Calculated properties

CaBi<sub>2</sub>Te<sub>4</sub> (calcium bismuth telluride) (space group R-3m)
functional: Boltzmann equation in r²SCAN+rVV10
off-diagonal share of the lattice thermal conductivity at 300 K from r2SCAN Boltzmann transport: 4.52 %
max/min LTC anisotropy at 300 K (DFT-r2SCAN + BTE): 3.31
lattice thermal conductivity along the least conductive direction at 300 K (BTE, r2SCAN): 0.84 W/m-K
mean relative phonon linewidth at 300 K (BTE, r2SCAN): 1.59 %
isotropic average of the lattice thermal conductivity tensor at 300 K (Boltzmann transport, r2SCAN meta-GGA): 2.12 W/m-K

BaSr2O3 (space group P-3m1)
functional: Boltzmann equation in r²SCAN
off-diagonal share of the lattice thermal conductivity at 300 K from r2SCAN Boltzmann transport: 6.24 %
max/min LTC anisotropy at 300 K (DFT-r2SCAN + BTE): 1.02
lattice thermal conductivity along the least conductive direction at 300 K (BTE, r2SCAN): 4.15 W/m-K
mean relative phonon linewidth at 300 K (BTE, r2SCAN): 3.81 %
isotropic average of the lattice thermal conductivity tensor at 300 K (Boltzmann transport, r2SCAN meta-GGA): 4.20 W/m-K
average lattice thermal conductivity at 300 K for a grain size of 20 nm (r2SCAN): 2.23 W/m-K